Calculated properties

- CuGaC4N4 (space group P-43m): SevenNet-0 (machine-learned potential) unit cell volume (10 atoms) 206.0 Å³